{"formula": "ScY2Cs3Se6", "sg": "C2/m", "xc": "r2SCAN+rVV10", "heat of formation [eV/atom]": -2.0}
{"formula": "BaTl2Te2", "sg": "R-3m", "case": "temperature: 300", "xc": "HSE06+D3", "highest principal lattice thermal conductivity at 300 K from the Peierls–Boltzmann equation with the HSE06 hybrid functional [W/mK]": 1.01, "direction-averaged LTC in the isotopically pure limit at 300 K (phonon BTE at the HSE06 level) [W/mK]": 0.92, "fractional four-phonon scattering rate Γ4/Γ_tot of heat-carrying phonons at 300 K from the HSE06 Boltzmann transport equation (BTE) [%]": 11.0, "phonon MFP at 50% of cumulative κL at 300 K from the HSE06 Boltzmann transport equation [nm]": 8.4, "HSE06 lattice thermal conductivity in the a direction at 300 K from the phonon BTE [W/mK]": 0.87, "lattice thermal conductivity along the b axis at 300 K from the Boltzmann transport equation with HSE06 [W/mK]": 0.87}
{"formula": "Ga3LaBaO7", "sg": "Cmm2", "case": "300 K", "xc": "r²SCAN", "lattice thermal conductivity (kL) [W/mK]": 1.7, "isotopically pure lattice thermal conductivity [W/mK]": 1.7, "κ_lat (grain size 100 nm) [W/mK]": 1.5, "thermal diffusivity due to phonons [mm²/s]": 0.81, "constant-volume heat capacity [MJ/(m³ K)]": 2.16, "heat-capacity-weighted phonon–phonon linewidth in per cent of frequency": 3.8}
{"formula": "Rh2Zn2B", "sg": "P4/mbm", "xc": "r²SCAN", "PDOS(EF) of rhodium 4d orbitals per eV per atom of Rh": 0.28, "PDOS(EF) of zinc 3d orbitals per eV per atom of Zn": 0.010, "PDOS(EF) of boron 2p orbitals per eV per atom of B": 0.14}
{"formula": "NpTlLiCl6", "sg": "P-31c", "xc": "r2SCAN+U", "neptunium site moment [μB]": 2.88}
{"formula": "MgRh4Zn2Sn", "sg": "R-3m", "xc": "r²SCAN", "PDOS(EF) of rhodium 4d orbitals per eV per atom of Rh": 0.44, "PDOS(EF) of zinc 3d orbitals per eV per atom of Zn": 0.011, "PDOS(EF) of tin 5s orbitals per eV per atom of Sn": 0.026, "PDOS(EF) of tin 5p orbitals per eV per atom of Sn": 0.16}
{"formula": "La2Sb2O7", "sg": "P1", "xc": "r²SCAN", "me* (DOS) [m₀]": 0.72, "effective density of states in the conduction band at 300 K [per cm³]": 1.5e+19, "energy distance from the lowest conduction band to the next [eV]": 1.24, "effective hole mass [m₀]": 2.4, "density-of-states mass md* for holes [m₀]": 3.4, "effective density of states in the valence band at 300 K [per cm³]": 1.6e+20}
{"formula": "GaAs(111)B/RbYS2(0001) interface", "xc": "r2SCAN+rVV10 with HSE06 band edges", "ΔEv (GaAs relative to RbYS2) [eV]": 2.09, "ΔEc (GaAs relative to RbYS2) [eV]": 0.177}